[r2SCAN meta-GGA] F7 Sr1 Ta1 (P2₁/m, monoclinic): cell volume = 235.6 Å³, number of atoms in the cell = 18
[r2SCAN meta-GGA] ScVC2 (P63/mmc): unit-cell volume (8 atoms) = 84.80 Å³, volume per atom = 10.60 Å³